First-principles data

According to r²SCAN+U, Mn3O2F4 in P21/c has a field gradient Vzz (O) of -10.5 ×10²¹ V/m², a field gradient's asymmetry (O) of 0.28, a quadrupole coupling size (O) of 6.53 MHz and a highest NQR line (O) of 1.93 MHz.
According to r²SCAN+rVV10, CoHfTe2 in Cmce has a field gradient Vzz (Co) of 6.20 ×10²¹ V/m², a field gradient's asymmetry (Co) of 0.61, a quadrupole coupling size (Co) of 62.9 MHz, a highest NQR line (Co) of 13.0 MHz, a field gradient Vzz (Hf) of 24.0 ×10²¹ V/m² and a field gradient's asymmetry (Hf) of 0.25.
According to r2SCAN, cubic titanium niobium nitride Ti3NbN in Pm-3m has a field gradient Vzz (Ti) of -6.39 ×10²¹ V/m², a field gradient's asymmetry (Ti) of 0.00, a quadrupole coupling size (Ti) of 38.2 MHz, a highest NQR line (Ti) of 8.18 MHz, a field gradient Vzz (Nb) of 0.00 ×10²¹ V/m² and a field gradient Vzz (N) of 0.00 ×10²¹ V/m².
According to r2SCAN, ScRuPdZn in Pmmm has a field gradient Vzz (Sc) of 1.53 ×10²¹ V/m², a field gradient's asymmetry (Sc) of 0.75, a quadrupole coupling size (Sc) of 8.16 MHz, a highest NQR line (Sc) of 1.64 MHz, a field gradient Vzz (Ru) of 5.91 ×10²¹ V/m² and a field gradient's asymmetry (Ru) of 0.91.
At the r2SCAN level, Sr3Ca2Mg in Cmmm shows a field gradient Vzz (Mg) of -0.39 ×10²¹ V/m², a field gradient's asymmetry (Mg) of 0.05, a quadrupole coupling size (Mg) of 1.88 MHz and a highest NQR line (Mg) of 0.564 MHz.
According to r2SCAN, hexagonal Pd6GeSb2 in P-62m has a field gradient Vzz (Ge) of -2.58 ×10²¹ V/m², a field gradient's asymmetry (Ge) of 0.00, a quadrupole coupling size (Ge) of 12.2 MHz, a highest NQR line (Ge) of 2.04 MHz, a field gradient Vzz (Sb) of 12.7 ×10²¹ V/m² and a field gradient's asymmetry (Sb) of 0.00.
At the r2SCAN level, GdRh2In in P4/mmm shows a field gradient Vzz (Gd) of 6.39 ×10²¹ V/m², a field gradient's asymmetry (Gd) of 0.00, a quadrupole coupling size (Gd) of 196 MHz, a highest NQR line (Gd) of 98.1 MHz, a field gradient Vzz (Rh) of -5.69 ×10²¹ V/m² and a field gradient's asymmetry (Rh) of 0.30.
According to r2SCAN, tetragonal Y-Zr-Al compound Y4ZrAl5 in P4/mmm has a field gradient Vzz (Zr) of 4.71 ×10²¹ V/m², a field gradient's asymmetry (Zr) of 0.00, a quadrupole coupling size (Zr) of 20.1 MHz and a highest NQR line (Zr) of 6.02 MHz.
At the r2SCAN level, rhombohedral Sc-Ti-Cu compound ScTi2Cu6 in R-3m shows a field gradient Vzz (Sc) of 3.26 ×10²¹ V/m², a field gradient's asymmetry (Sc) of 0.00, a quadrupole coupling size (Sc) of 17.4 MHz, a highest NQR line (Sc) of 3.72 MHz, a field gradient Vzz (Ti) of 2.49 ×10²¹ V/m² and a field gradient's asymmetry (Ti) of 0.00.
According to r²SCAN+rVV10, monoclinic C12H12F8I2N2 in P21/c has a field gradient Vzz (N) of -7.16 ×10²¹ V/m², a field gradient's asymmetry (N) of 0.04, a quadrupole coupling size (N) of 3.54 MHz, a highest NQR line (N) of 2.68 MHz, a field gradient Vzz (I) of 127 ×10²¹ V/m² and a field gradient's asymmetry (I) of 0.03.
According to r2SCAN, tetragonal Hf-Ti-Ru compound HfTi2Ru in P4/mmm has a field gradient Vzz (Hf) of 1.30 ×10²¹ V/m², a field gradient's asymmetry (Hf) of 0.00, a quadrupole coupling size (Hf) of 106 MHz, a highest NQR line (Hf) of 22.7 MHz, a field gradient Vzz (Ti) of 0.63 ×10²¹ V/m² and a field gradient's asymmetry (Ti) of 0.00.
At the r2SCAN level, tetragonal Hf-Fe-Au compound Hf3Fe2Au in P4/mmm shows a field gradient Vzz (Fe) of 1.28 ×10²¹ V/m² and a field gradient's asymmetry (Fe) of 0.00.
At the r²SCAN+rVV10 level, cubic BiSb4S8 in F-43m shows a field gradient Vzz (Bi) of 0.00 ×10²¹ V/m², a field gradient Vzz (Sb) of -3.84 ×10²¹ V/m², a field gradient's asymmetry (Sb) of 0.00, a quadrupole coupling size (Sb) of 50.5 MHz and a highest NQR line (Sb) of 15.1 MHz.
According to r²SCAN+rVV10, rhombohedral lead magnesium chloride Pb3MgCl8 in R-3m has a field gradient Vzz (Pb) of 13.9 ×10²¹ V/m², a field gradient's asymmetry (Pb) of 0.15, a field gradient Vzz (Mg) of 0.34 ×10²¹ V/m², a field gradient's asymmetry (Mg) of 0.00, a quadrupole coupling size (Mg) of 1.65 MHz and a highest NQR line (Mg) of 0.494 MHz.
At the r²SCAN+U level, trigonal cesium molybdenum oxide CsMo3O8 in P-3m1 shows a field gradient Vzz (Cs) of -3.97 ×10²¹ V/m², a field gradient's asymmetry (Cs) of 0.01, a quadrupole coupling size (Cs) of 0.330 MHz and a highest NQR line (Cs) of 0.071 MHz.
At the r2SCAN level, trigonal Lu-Rh-Cd compound Lu2Rh3Cd in P-3m1 shows a field gradient Vzz (Lu) of 3.85 ×10²¹ V/m², a field gradient's asymmetry (Lu) of 0.00, a quadrupole coupling size (Lu) of 325 MHz, a highest NQR line (Lu) of 69.7 MHz, a field gradient Vzz (Cd) of -2.32 ×10²¹ V/m² and a field gradient's asymmetry (Cd) of 0.00.
According to r²SCAN+rVV10, monoclinic SnCl4·5H2O in C2/c has a field gradient Vzz (Sn) of -2.61 ×10²¹ V/m² and a field gradient's asymmetry (Sn) of 0.29.
According to r²SCAN+rVV10, Tl5Cd2Cl12 in C2/m has a field gradient Vzz (Cd) of -2.60 ×10²¹ V/m² and a field gradient's asymmetry (Cd) of 0.83.
At the r²SCAN+rVV10 level, monoclinic rubidium protactinium uranium selenide Rb2PaU2Se6 in C2/m shows a field gradient Vzz (Rb) of -4.06 ×10²¹ V/m², a field gradient's asymmetry (Rb) of 0.07, a quadrupole coupling size (Rb) of 13.1 MHz and a highest NQR line (Rb) of 6.56 MHz.
According to r2SCAN, cubic iron nickel nitride Fe3Ni2N in P4132 has a field gradient Vzz (Fe) of 3.15 ×10²¹ V/m², a field gradient's asymmetry (Fe) of 0.19, a field gradient Vzz (Ni) of -0.37 ×10²¹ V/m², a field gradient's asymmetry (Ni) of 0.00, a quadrupole coupling size (Ni) of 1.46 MHz and a highest NQR line (Ni) of 0.732 MHz.
According to r²SCAN+rVV10, monoclinic PbInS2Cl in P21/m has a field gradient Vzz (Pb) of -18.3 ×10²¹ V/m², a field gradient's asymmetry (Pb) of 0.50, a field gradient Vzz (In) of -14.6 ×10²¹ V/m², a field gradient's asymmetry (In) of 0.77, a quadrupole coupling size (In) of 272 MHz and a highest NQR line (In) of 43.0 MHz.
At the r2SCAN level, HgMnIO6 in C2 shows a field gradient Vzz (Mn) of -5.78 ×10²¹ V/m², a quadrupole coupling size (Mn) of 46.1 MHz, a field gradient Vzz (I) of 5.92 ×10²¹ V/m² and a field gradient's asymmetry (I) of 0.18.
According to r²SCAN+U, monoclinic barium hafnium molybdenum oxide Ba3Hf2MoO9 in C2/m has a field gradient Vzz (Hf) of -3.48 ×10²¹ V/m², a field gradient's asymmetry (Hf) of 0.22, a quadrupole coupling size (Hf) of 284 MHz, a highest NQR line (Hf) of 60.5 MHz, a field gradient Vzz (Mo) of -10.3 ×10²¹ V/m² and a field gradient's asymmetry (Mo) of 0.06.
At the r2SCAN level, monoclinic SrAu(SeO3)2 in C2/c shows a field gradient Vzz (Sr) of -2.28 ×10²¹ V/m², a field gradient's asymmetry (Sr) of 0.32, a quadrupole coupling size (Sr) of 16.8 MHz, a highest NQR line (Sr) of 2.78 MHz, a field gradient Vzz (Se) of -34.9 ×10²¹ V/m² and a field gradient's asymmetry (Se) of 0.16.
According to r2SCAN, tetragonal lanthanum cobalt nickel carbide La2CoNiC in P4/mmm has a field gradient Vzz (C) of -2.84 ×10²¹ V/m² and a field gradient's asymmetry (C) of 0.00.
At the r2SCAN level, ThMn12-type YFe12 shows a field gradient Vzz (Y) of 1.61 ×10²¹ V/m² and a field gradient's asymmetry (Y) of 0.00.
According to r²SCAN+U, K2NaNpCl6 in P21/c has a field gradient Vzz (K) of -0.83 ×10²¹ V/m², a field gradient's asymmetry (K) of 0.59, a quadrupole coupling size (K) of 1.22 MHz, a highest NQR line (K) of 0.643 MHz, a field gradient Vzz (Na) of 0.129 ×10²¹ V/m² and a field gradient's asymmetry (Na) of 0.56.
At the r2SCAN level, tetragonal K4Ru2OF10 in I4/mmm shows a field gradient Vzz (Ru) of 9.40 ×10²¹ V/m², a field gradient's asymmetry (Ru) of 0.00, a quadrupole coupling size (Ru) of 105 MHz, a highest NQR line (Ru) of 31.4 MHz, a field gradient Vzz (O) of -0.79 ×10²¹ V/m² and a field gradient's asymmetry (O) of 0.00.
At the r2SCAN level, monoclinic rubidium cobalt manganese selenide RbCoMnSe3 in P21/m shows a field gradient Vzz (Rb) of -4.07 ×10²¹ V/m², a field gradient's asymmetry (Rb) of 0.91, a quadrupole coupling size (Rb) of 13.1 MHz, a highest NQR line (Rb) of 7.42 MHz, a field gradient Vzz (Co) of 3.54 ×10²¹ V/m² and a field gradient's asymmetry (Co) of 0.78.
At the r2SCAN level, hexagonal Hf-Zn-Bi compound Hf5ZnBi3 in P63/mcm shows a field gradient Vzz (Zn) of 1.46 ×10²¹ V/m², a field gradient's asymmetry (Zn) of 0.00, a quadrupole coupling size (Zn) of 4.30 MHz, a highest NQR line (Zn) of 1.29 MHz, a field gradient Vzz (Bi) of -9.75 ×10²¹ V/m² and a field gradient's asymmetry (Bi) of 0.31.
According to r2SCAN, Ta4AlC2S in P-6m2 has a field gradient Vzz (S) of 5.60 ×10²¹ V/m², a field gradient's asymmetry (S) of 0.00, a quadrupole coupling size (S) of 9.41 MHz and a highest NQR line (S) of 4.70 MHz.
At the r2SCAN level, tetragonal yttrium copper silver germanide Y2Cu3AgGe4 in P-4m2 shows a field gradient Vzz (Y) of 3.34 ×10²¹ V/m², a field gradient's asymmetry (Y) of 0.03, a field gradient Vzz (Ag) of -1.45 ×10²¹ V/m² and a field gradient's asymmetry (Ag) of 0.00.